In2SnF6 (Fm-3m) / r2SCAN / volume of the conventional unit cell: 644.3 Å³ / number of atoms in the cell: 36
Np3Pd2BiAs2 (neptunium palladium bismuth arsenide) (R-3m) / PBE / volume of the conventional unit cell (hexagonal axes, Z = 3): 569.8 Å³
NaBaSb (F-43m) / PBEsol / volume of the conventional unit cell: 478.6 Å³ / number of formula units Z: 4
fcc Ir (Fm-3m) / HSE06+D3 / volume of the conventional unit cell: 54.28 Å³ / number of atoms in the cell: 4
MoN (molybdenum nitride) (P63/mmc) / CHGNet 0.3.0 (machine-learned potential) / volume of the conventional unit cell: 81.94 Å³ / number of formula units Z: 4
HfSi2 (P6222) / rVV10 / volume of the conventional unit cell (Z = 3): 148.4 Å³
intermetallic AgGa3 (P4/mmm) / TM / volume of the conventional unit cell (4 atoms): 67.70 Å³
SrGdCrO4 (C2/m) / r2SCAN+U / volume of the conventional unit cell (Z = 4): 359.0 Å³
Cs4Sn3PbI12 (cesium tin lead iodide) (Im-3m) / PET-MAD-S 1.6 (machine-learned potential) / volume of the conventional unit cell (40 atoms): 1958 Å³
LaFeGe3 (lanthanum iron germanide) (I4mm) / r2SCAN / volume of the conventional unit cell: 187.3 Å³ / number of atoms in the cell: 10 / volume per atom: 18.73 Å³
RbLiMgS2 (I-4m2) / PET-OMAD-S (machine-learned potential) / volume of the conventional unit cell: 226.9 Å³ / number of atoms in the cell: 10
As1 Ca1 Ni4 P2 (P4/mmm) / PBEsol / volume of the conventional unit cell: 108.4 Å³ / number of atoms in the cell: 8 / volume per atom: 13.55 Å³
Al1 As1 Ga3 Sb3 (Pmm2) / PBEsol / volume of the conventional unit cell (8 atoms): 216.5 Å³ / volume per atom: 27.06 Å³
KInAs (potassium indium arsenide) (P-1) / PET-MAD-S 1.6+D3(BJ) (machine-learned potential) / volume of the conventional unit cell (6 atoms): 182.3 Å³
PbFCl-type LaSeF (P4/nmm) / r2SCAN / volume of the conventional unit cell (Z = 2): 123.7 Å³ / volume per atom: 20.62 Å³
Y3NbN4 (yttrium niobium nitride) (Cmmm) / vdW-DF3-opt1 / volume of the conventional unit cell: 209.6 Å³ / number of formula units Z: 2
B4 MgS / MS1 / volume of the conventional unit cell (4 atoms): 91.17 Å³ / volume per atom: 22.79 Å³
1T-TiS2 / HSE06 / volume of the conventional unit cell (3 atoms): 65.79 Å³
TiTeH2 (R-3m) / optB88-vdW / volume of the conventional unit cell (hexagonal axes): 315.1 Å³ / number of atoms in the cell: 24 / volume per atom: 13.13 Å³
Pr2MnIr5B2 (praseodymium manganese iridium boride) (P4/mbm) / PBE / volume of the conventional unit cell: 310.8 Å³ / number of formula units Z: 2
WSSe (P3m1) / GFN1-xTB (tight binding) / volume of the conventional unit cell (12 atoms): 214.3 Å³ / volume per atom: 17.86 Å³
β-MoSi2 (P6222) / PBEsol / volume of the conventional unit cell: 119.0 Å³ / number of atoms in the cell: 9 / volume per atom: 13.22 Å³
Cu2AuGe (Pmma) / r2SCAN / volume of the conventional unit cell (Z = 20): 1266 Å³
zinc-blende GaN (F-43m) / PET-MAD-S 1.6 (machine-learned potential) / volume of the conventional unit cell: 90.99 Å³ / number of formula units Z: 4